## Ge6SiC (space group P3m1)
optB88-vdW results
cell volume: 166.2 Å³
number of atoms in the cell: 8
volume per atom: 20.77 Å³

## orthorhombic AuLu (space group Pnma)
r²SCAN results
volume of the conventional unit cell: 178.3 Å³
number of atoms in the cell: 8

## B2 RuTi
GGA-PBEsol results
unit cell volume: 28.22 Å³
number of formula units Z: 1

## cubic Pd4Sb12Sr (space group Im-3)
r2SCAN+rVV10 results
cell volume: 867.7 Å³
number of atoms in the cell: 34

## hexagonal OSb3Zr5 (space group P6_3/mcm)
r²SCAN results
volume of the unit cell: 353.2 Å³
number of atoms in the cell: 18
volume per atom: 19.62 Å³

## Ag2MgC2O6 (space group R-3)
r²SCAN results
volume of the unit cell (hexagonal axes): 363.5 Å³
number of atoms in the cell: 33

## orthorhombic lithium aluminum disulfide (space group Pna2_1)
r²SCAN results
volume of the unit cell: 317.4 Å³
number of atoms in the cell: 16

## tetragonal Sr4Zn (space group I4/m)
PET-MAD-S 1.6 (machine-learned potential) results
cell volume: 449.3 Å³
number of formula units Z: 2
volume per atom: 44.93 Å³